Simulation summary

r2SCAN+rVV10 predicts that amorphous In18Te70Se12 (remark: a learned potential made the glass; this method failed its lab check; its conductivities tend to be low) has a κAF(300 K) of 0.142 W/m·K and a thermal diffusivity (300 K) of 0.121 mm²/s.
r2SCAN+rVV10 gives amorphous Al₀.₄₃Na₀.₂₉Si₀.₂₈Ox (remark: a learned potential made the glass; this method failed its lab check; its conductivities tend to be low) a κAF(300 K) of 0.912 W/m·K and a thermal diffusivity (300 K) of 0.443 mm²/s.
r2SCAN+rVV10 gives amorphous La₀.₄₉Ti₀.₂₃Zr₀.₁₆Hf₀.₁₂Ox (remark: a learned potential made the glass; this method failed its lab check; its conductivities tend to be low) a κAF(300 K) of 0.800 W/m·K and a thermal diffusivity (300 K) of 0.347 mm²/s.
r2SCAN+rVV10 gives amorphous Al-Hf-O-N (cation ratio Al:Hf = 55:45, N/(N+O) = 0.46) (remark: a learned potential made the glass; this method failed its lab check; its conductivities tend to be low) a κAF(300 K) of 0.834 W/m·K and a thermal diffusivity (300 K) of 0.346 mm²/s.
r2SCAN+rVV10 predicts that amorphous B61P22Ca17 oxide (remark: a learned potential made the glass; this method failed its lab check; its conductivities tend to be low) has a κAF(300 K) of 0.670 W/m·K and a thermal diffusivity (300 K) of 0.347 mm²/s.
r2SCAN+rVV10 gives amorphous Zn₀.₆₄Al₀.₃₁In₀.₀₅Ox (remark: a learned potential made the glass; this method failed its lab check; its conductivities tend to be low) a κAF(300 K) of 0.746 W/m·K and a thermal diffusivity (300 K) of 0.292 mm²/s.
r2SCAN+rVV10 predicts that amorphous Ta₀.₇₃Si₀.₂₇Ox (remark: a learned potential made the glass; this method failed its lab check; its conductivities tend to be low) has a κAF(300 K) of 0.587 W/m·K and a thermal diffusivity (300 K) of 0.302 mm²/s.
r2SCAN+rVV10 gives amorphous Al-Ba-Hf-La-O-N (cation ratio Al:Ba:Hf:La = 50:24:18:8, N/(N+O) = 0.22) (remark: a learned potential made the glass; this method failed its lab check; its conductivities tend to be low) a κAF(300 K) of 0.614 W/m·K and a thermal diffusivity (300 K) of 0.303 mm²/s.
r2SCAN+rVV10 predicts that amorphous Sb60As8S32 (remark: a learned potential made the glass; this method failed its lab check; its conductivities tend to be low) has a κAF(300 K) of 0.169 W/m·K and a thermal diffusivity (300 K) of 0.125 mm²/s.
r2SCAN+rVV10 predicts that amorphous Zr-doped HfO₂ (12 cation % Zr) (remark: a learned potential made the glass; this method failed its lab check; its conductivities tend to be low) has a κAF(300 K) of 0.886 W/m·K and a thermal diffusivity (300 K) of 0.344 mm²/s.
r2SCAN+rVV10 gives amorphous As–Se (26 at.% As and 74 at.% Se) (remark: a learned potential made the glass; this method failed its lab check; its conductivities tend to be low) a κAF(300 K) of 0.145 W/m·K and a thermal diffusivity (300 K) of 0.109 mm²/s.
r2SCAN+rVV10 predicts that amorphous AlTiOx (Al:Ti = 86:14) (remark: a learned potential made the glass; this method failed its lab check; its conductivities tend to be low) has a κAF(300 K) of 1.52 W/m·K and a thermal diffusivity (300 K) of 0.597 mm²/s.
r2SCAN+rVV10 predicts that amorphous Si–S (33 at.% Si and 67 at.% S) (remark: a learned potential made the glass; this method failed its lab check; its conductivities tend to be low) has a κAF(300 K) of 0.236 W/m·K and a thermal diffusivity (300 K) of 0.203 mm²/s.
r2SCAN+rVV10 gives amorphous Zn₀.₅₈Sn₀.₂₄Mg₀.₁₈Ox (remark: a learned potential made the glass; this method failed its lab check; its conductivities tend to be low) a κAF(300 K) of 0.800 W/m·K and a thermal diffusivity (300 K) of 0.299 mm²/s.